DFT results

[DFT (r2SCAN)] Nb2VC2 [C2/m]: phonon energy at 50% accumulation of the 77 K electrical resistivity = 22 meV
[PBEsol+SOC] La2IrPt3Al4 [P-4m2, No. 115]: phonon energy at 50% accumulation of the 77 K electrical resistivity = 9.3 meV
[DFT (r2SCAN)] ordered Hf0.2Zr0.8C [I4/mmm, No. 139]: phonon energy at 50% accumulation of the 77 K electrical resistivity = 19 meV
[PBEsol+SOC] Pd3Te2 [R32]: phonon energy at 50% accumulation of the 77 K electrical resistivity = 11 meV
[DFT (r2SCAN)] B2 LaIn: phonon energy at 50% accumulation of the 77 K electrical resistivity = 3.9 meV
[DFT (r2SCAN)] HfNiAu [I4mm, No. 107]: phonon energy at 50% accumulation of the 77 K electrical resistivity = 14 meV
[DFT (r2SCAN)] BaCuAl6 [P4/mmm, No. 123]: phonon energy at 50% accumulation of the 77 K electrical resistivity = 14 meV
[DFT (r2SCAN)] fluorite-type AuGa2: phonon energy at 50% accumulation of the 77 K electrical resistivity = 6.8 meV